## GaSb under +1.5% strain
golden rule on k·p from HSE with spin-orbit coupling, exact exchange interpolated by composition results
coefficient of radiative recombination (B): 2.35 10⁻¹⁰ cm³/s